At the rVV10 level, V2MoS6 (P-1) shows a conventional cell volume (Z = 2) of 329.5 Å³ and a volume per atom of 18.31 Å³. According to r2SCAN+rVV10, Ta₂V₃Ru (P6₃/mmc, hexagonal) has a volume of the unit cell of 178.8 Å³ and a number of formula units Z of 2. According to HSE06+D3, ZnSe (P6₂22, hexagonal) has a unit cell volume of 123.2 Å³ and a number of atoms in the cell of 6. At the r2SCAN level, Pb₂Nb₂O₃(SeO₃)₄ (C2/c, monoclinic) shows a volume of the unit cell of 1450 Å³, a number of atoms in the cell of 92 and a volume per atom of 15.76 Å³. At the MACE-MPA-0 (machine-learned potential) level, MgAgPdZn (F-43m) shows a unit cell volume of 258.0 Å³ and a number of atoms in the cell of 16. According to r2SCAN, Ni₃Be₃P (R3m, rhombohedral) has a unit cell volume (hexagonal axes) of 205.2 Å³ and a number of atoms in the cell of 21. According to SevenNet-0 (machine-learned potential), Zr3TaN2 (Cmcm) has a unit cell volume (Z = 4) of 374.8 Å³ and a volume per atom of 15.62 Å³. At the PBEsol level, NiRu₂Al₃ (P-3m1, trigonal) shows a unit cell volume of 76.03 Å³ and a number of atoms in the cell of 6. At the r2SCAN+D3(BJ) level, LaIBr (P2₁/m, monoclinic) shows a cell volume V (Z = 2) of 221.7 Å³. At the r2SCAN level, Zn₃HfRh₈ (P3m1, trigonal) shows a conventional cell volume of 182.9 Å³ and a number of atoms in the cell of 12. According to PBEsol, TiWCuAl (F-43m, cubic) has a cell volume of 230.7 Å³ and a number of formula units Z of 4. According to HSE06, Sc₂Te₃ (C2/c, monoclinic) has a volume of the conventional unit cell of 601.4 Å³ and a number of atoms in the cell of 20. At the r2SCAN level, Cd₂OS (I-42d, tetragonal) shows a cell volume V (Z = 4) of 327.2 Å³ and a volume per atom of 20.45 Å³. At the MACE-MPA-0 (machine-learned potential) level, TaTi₃O₈ (R-3, rhombohedral) shows a unit cell volume (hexagonal axes, 36 atoms) of 362.4 Å³ and a volume per atom of 10.07 Å³. According to PBE, Ba₃Ti₃O₈ (C2/m, monoclinic) has a cell volume V (Z = 2) of 402.8 Å³. According to PET-OMat-S+D3(BJ) (machine-learned potential), 3R-WS2 (R3m) has a cell volume V (hexagonal axes, 9 atoms) of 158.6 Å³. According to r2SCAN, Sn₂AsS (R-3m, rhombohedral) has a unit-cell volume (hexagonal axes, 12 atoms) of 286.9 Å³. According to LDA, Ti₃CN₂ (P-3m1, trigonal) has a cell volume V of 55.95 Å³, a number of formula units Z of 1 and a volume per atom of 9.326 Å³. According to r2SCAN+rVV10, Ca₄ZrN₄ (P-1, triclinic) has a volume of the unit cell of 302.6 Å³ and a number of formula units Z of 2. At the r2SCAN level, Ca₂Mg₂Zn₁₅ (R-3m, rhombohedral) shows a unit cell volume (hexagonal axes, Z = 3) of 936.5 Å³. At the HSE06+D3(BJ) level, ZrGe3S2Se6 (Pm) shows a unit-cell volume of 264.2 Å³ and a number of atoms in the cell of 12. According to PBEsol, BeCd₃Se₄ (P-43m, cubic) has a unit cell volume of 199.4 Å³, a number of formula units Z of 1 and a volume per atom of 24.92 Å³. According to optB88-vdW, WNb₅C₆ (P-6m2, hexagonal) has a unit cell volume (12 atoms) of 137.6 Å³. According to r2SCAN, Li₂VCl₄ (Imma, orthorhombic) has a unit cell volume of 558.0 Å³, a number of atoms in the cell of 28 and a volume per atom of 19.93 Å³.